First-principles data

Q: What does r2SCAN give for Pb3ZnSeTe3 (#6)?
A: The formation energy is -0.46 eV per atom.

Task: estimate the r2SCAN+rVV10 result for NiMnSnTe3 (Cmcm).
Answer: magnetisation 0.30 T and spin polarisation at Fermi level 35 %